Formula; Space group; Method; Result
Ge (germanium); No. 12; Tersoff (force field); "unit cell volume 298.1 Å³; number of atoms in the cell 12"
body-centered cubic tantalum; -; rev-vdW-DF2; "unit cell volume (2 atoms) 35.92 Å³; volume per atom 17.96 Å³"